First-principles data

With r2SCAN with the coupling to phonons, we obtain for ScMoC₂ (space group No. 194) a γ (r2SCAN) of 26.98 mJ/(mol K²). With r2SCAN with the coupling to phonons, we obtain for Ta₅Ge₃ (space group No. 140) a γ (r2SCAN) of 10.31 mJ/(mol K²). Calculations on Na₂LiMgB₆C₆ (space group No. 149) with r2SCAN with the coupling to phonons yield a γ (r2SCAN) of 12.71 mJ/(mol K²).